Crystal	Symmetry	System	Theory	Remark	Result
S in place of Ge or Si at the interface of Si0.5Ge0.5 on Ge(001)	-	0.78×10¹⁴ per cm²	r2SCAN	the alloy is an ordered stand-in	E(impurity at interface) − E(impurity in bulk Ge) -0.17 eV; bulk-to-interface segregation energy ΔE_seg (Si0.5Ge0.5 bulk reference) 0.06 eV
CuHfGe2	#129	-	r2SCAN	-	interband ε2 at 3 eV 15; interband ε2 at 5 eV 12
SnK2O3	#62	-	r²SCAN+rVV10	-	E_f -1.83 eV atom⁻¹
NiRu3	#123	-	PBEsol	without LO-TO splitting	highest optical phonon frequency at Γ 246 cm^-1
BaEu2CoO5	Immm	-	r²SCAN+U	-	shear modulus G 59.1 GPa; Young modulus 154 GPa; Poisson's coefficient ν 0.30; theoretical density 7.46 g/cc; K 131 GPa; elastic anisotropy index Aᵁ 1.1
orthorhombic Ni3As2O8	-	-	r²SCAN+U	-	mean Bader atomic volume of nickel 8.5 Å³; mean Bader atomic volume of arsenic 7.6 Å³; mean Bader atomic volume of oxygen 12.0 Å³
La5SiBi2	#62	-	r²SCAN+rVV10	-	N_5d(EF) of La in states/(eV·La atom) 0.83; N_4f(EF) of La in states/(eV·La atom) 0.068; N_3p(EF) of Si in states/(eV·Si atom) 0.14; N_6s(EF) of Bi in states/(eV·Bi atom) 0.007; N_6p(EF) of Bi in states/(eV·Bi atom) 0.077
Al2NiCr	#123	-	PBEsol	-	volume per atom 12.5 A^3/atom
HfAs	P4/nmm	-	HSE06	without LO-TO splitting	highest optical phonon frequency at Γ 219 cm^-1
Mo3Ge2Sn	#156	-	r2SCAN	-	total magnetic moment per atom 0.35 Bohr magnetons per atom
IrMn3Nb2	#12	-	r2SCAN	-	volume per atom 15.0 A^3/atom
Ag2SeO4	#70	-	r2SCAN	-	conduction-band density-of-states effective mass 0.36 m_0; CB effective density of states at 300 K 5.5e+18 cm⁻³; gap to the next-higher conduction band 3.65 eV; effective mass (holes) 4.0 m_0; DOS effective mass m*_DOS (holes) 8.5 m_0; hole effective density of states (Nv) at 300 K 6.2e+20 cm⁻³
ordered Cs0.5Na0.5CdSb	#164	(11-20) face, film thickness 7.3 Å	r2SCAN	-	surface EA 3.35 eV
Cu2V	#71	-	HSE06	-	theoretical VBM–CBM gap 0.00 eV
double perovskite WCa3O6	-	Cl_O center, Wyckoff position 4e at (0.26, 0.73, 0.43)	r²SCAN with HSE06 band edges	further charges may be stable	ZPL position for hole capture by a center of charge 0 3.85 eV; relaxation energy for hole capture in charge state 0 0.95 eV; average phonon energy for hole capture in charge state 0 82 meV; HR factor S, lower limit (h⁺ capture, charge state 0) 11.7; classical NMP hole-capture barrier (initial charge state 0) 2.20 eV; PL peak position for radiative hole capture by the 0 charge state 2.90 eV
PtNb7	#166	Pd_Pt center, 1 out of 4	r²SCAN-L	doubtful: it includes the strain energy of another functional's geometry	energy of substitution 0.96 eV